According to DFT-r2SCAN, TaNiSi (Pnma) has a volume of the unit cell of 158.9 Å³ and a number of atoms in the cell of 12.
According to DFT-r2SCAN, BaTiO3 (Cmc21) has a volume of the unit cell of 260.2 Å³ and a number of atoms in the cell of 20.